With r2SCAN+rVV10, we obtain for monolayer GeSe on Td-WTe2 an unrelaxed separation energy per unit area of 0.324 J/m², an interlayer spacing at the contact of 3.31 angstrom, a contact work function of 4.64 eV and a vacuum level change (sheet-covered minus bare surface) of 0.0921 eV.

With r²SCAN, we obtain for ZnIrNi₂ (Cmmm, #65) an average volume per atom of 12 Å3/atom.

With HSE, we obtain for SnLi₂O₃ (Cmmm, #65) (under uniaxial strain of +1.2% in the [100] direction) (remark: without LO-TO splitting) a highest phonon wavenumber at q = 0 (without LO–TO splitting) of 643 1/cm.

With r²SCAN, we obtain for ordered GaSb₀.₆As₀.₄ (C2, #5) a median photon energy of the optical transitions of 3.439 eV.